According to r²SCAN+rVV10, the (001) surface of Bi2B3Br3 (I4/mcm) has a surface energy per unit area of 0.2 J m-2. According to HSE06, AlP(110) [F-43m] grown on Si3Ge(112) [P-4m2] [diamond structure (110)], coincidence cell 2 (remark: this method missed its lab check) has a valence band offset ΔEv (positive if lower in Si3Ge) of -1.27 eV and a conduction band offset ΔEc (positive if lower in Si3Ge) of 0.15 eV. At the r²SCAN level, Co7In (No. 225) shows a volume of 12 Å³ per atom. According to r²SCAN+D4, CdSiTe3 (No. 162) has a formation energy per atom of -0.2 eV/atom. According to HSE06, GdSbI6 (No. 5) has a calculated bandgap of 3.0 eV. According to r²SCAN, RbAlBP2O8(OH) (P21/c) has an effective mass of electrons at an angle of 10° to [10−1] of 0.57 m_0, a me*[010] of 0.62 m_0 and an effective mass of electrons at an angle of 11° to [101] of 0.63 m_0. According to r²SCAN+rVV10, BiAlRuTe5 (No. 31) has a volume of 30 Å³ per atom. According to Boltzmann equation in the hybrid HSE06, Sr3GaP3 (No. 64) (temperature: 300) has an average lattice thermal conductivity at 300 K from the Boltzmann transport equation (HSE06) of 2.23 W m-1 K-1, a lowest directional lattice thermal conductivity at 300 K from the Boltzmann transport equation with HSE06 of 1.99 W m-1 K-1, a highest-to-lowest directional ratio of lattice thermal conductivity κl at 300 K obtained by solving the BTE with HSE06 of 1.25, an average fractional linewidth Γ/ω at T = 300 K from the HSE06 phonon BTE of 2.31 % and a wave-like tunneling fraction of κL at 300 K from the Boltzmann transport equation with HSE06 of 10.68 %. At the r²SCAN+rVV10 with HSE06 band edges level, LaN(100) [Fm-3m] grown on BaO(100) [Fm-3m] shows a valence band offset ΔEv (positive if lower in BaO) of 1.65 eV and a conduction band offset ΔEc (positive if lower in BaO) of -0.94 eV. According to r²SCAN, Ta5Nb7 (Cmmm) has a density ρ of 11.94 g/cm^3, a ΔE vs. competing phases of 3 meV/atom, a cohesive energy of 7.07 eV/atom and a total DOS at the Fermi energy of 1.35 per eV per atom. At the r²SCAN level, BaCaMg4Bi4 (Cmme) shows a volume of 31 Å³ per atom. According to EAM (force field), PtPd2Cu (No. 123) has an isotropic shear modulus μ (Hill approximation) of 62.29 GPa, a Hill Young's modulus EH of 170.4 GPa, a C11 of 264.8 GPa, a C12 of 191.9 GPa, a C13 of 189.8 GPa and a C33 of 260.6 GPa. At the r²SCAN level, SrAg2GaSn (No. 44) shows an electronic DOS in a window of about ±0.2 eV centered on the Fermi energy of 0.446 states/eV per atom, a polarization-averaged intraband plasma energy of 4.703 eV and a direction-averaged ρλ of 16.27 10⁻¹⁶ Ω m². At the r²SCAN level, LaPtCu4 (F-43m) shows a La-5d N(EF) per eV per La atom of 1.33, a La-4f N(EF) per eV per La atom of 0.086, a Pt-5d N(EF) per eV per Pt atom of 0.18 and a Cu-3d N(EF) per eV per Cu atom of 0.16. At the r²SCAN level, Ag2O3 (No. 43) shows an Ag RMS displacement per axis at 298 K of 0.073 Å and an O RMS displacement per axis at 298 K of 0.088 Å. At the r²SCAN level, Ca2CrPt4Ge3 (No. 115) shows a fractional change in magnetic moment per fractional change in volume of 0.66 and a modulus of hydrostatic compression of 114 GPa. According to HSE06 + SOC, p-type transport in alpha-SeO2 has a S at carrier concentration 1e+18 cm⁻³ and T = 600 K of 716 μV K⁻¹, a S at carrier concentration 1e+19 cm⁻³ and T = 600 K of 518 μV K⁻¹, a S at carrier concentration 1e+20 cm⁻³ and T = 600 K of 322 μV K⁻¹ and a S at carrier concentration 1e+21 cm⁻³ and T = 600 K of 147 μV K⁻¹. According to r²SCAN, PrPdSi (No. 14) has a resistivity × MFP, worst axis of 78.8 ×10⁻¹⁶ Ω m². According to r²SCAN, xenotime-type LaPO4 has an energy spacing of the two uppermost valence bands of 0.00 eV. According to r²SCAN, NiAlS2 (No. 24) (temp. 600 K) has a frequency at which the normalised accumulated lattice thermal conductivity for 100 nm crystallites reaches 50% of 55 cm-1 and a frequency at which the normalised accumulated lattice thermal conductivity for 100 nm crystallites reaches 90% of 141 cm-1. At the HSE06 level, Na3AgO2 (Ibam) shows a calculated bandgap of 2.3 eV. According to r²SCAN, TaO(PO4) (No. 85) has a position of the strongest Raman peak of 670 cm-1, an area % of the strongest Raman peak of 52, a Raman efficiency of the strongest peak of 790 ×10⁻⁹ per cm per sr, a Raman scattering efficiency integrated over the whole spectrum of 1500 ×10⁻⁹ per cm per sr and an orientationally averaged clamped-ion permittivity of 3.72. According to r²SCAN, Ru3Sn2S2 (R-3m) has a resistivity × MFP, worst axis of 115 ×10⁻¹⁶ Ω m². According to r²SCAN+rVV10, CaMo6Te8 (R-3) has a zz component of the Ca electric-field-gradient tensor in its principal axis system of -2.57 ×10²¹ V/m², an asymmetry parameter of the electric field gradient at Ca of 0.00, a Ca quadrupolar coupling magnitude of 2.53 MHz, a highest-frequency Ca NQR line of 0.542 MHz, a zz component of the Mo electric-field-gradient tensor in its principal axis system of -3.41 ×10²¹ V/m² and an asymmetry parameter of the electric field gradient at Mo of 0.52.